Ag3Sn-based alloy with site fractions of 4/18 Zn on the Ag sublattice and 2/6 Bi on the Sn sublattice by DFT-r2SCAN (remark: it fails the test of stability) => volumetric change from elements to compound -4.29 %, formation enthalpy 0.0577 eV/atom, ΔE vs. competing phases 0.076 eV/atom